r2SCAN+rVV10 gives the orthorhombic Y4C5(010)/cubic BaO(100) interface, coincidence cell 2 (remark: this method failed a lab check: work of separation) a work of interfacial separation of 1.03 J m⁻².
DFT-r2SCAN predicts that Ag2Au4Zn3 (space group C2/m) has an Ag 4d PDOS at EF (states/eV/Ag atom) of 0.035, an Au 5d PDOS at EF (states/eV/Au atom) of 0.054 and a Zn 3d PDOS at EF (states/eV/Zn atom) of 0.005.
DFT-r2SCAN gives Co4Sc5Zr (space group No. 123) an EFG Vzz (Zr) of -1.84 ×10²¹ V/m², an EFG asymmetry parameter η at the Zr site of 0.00, a modulus of the zirconium nuclear quadrupole coupling e²Qq/h of 7.83 MHz and a highest-frequency Zr NQR line of 2.35 MHz.
r2SCAN and r2SCAN+rVV10 gives SSeSn2 (space group No. 11) a highest polar longitudinal optical phonon frequency of 270 cm-1.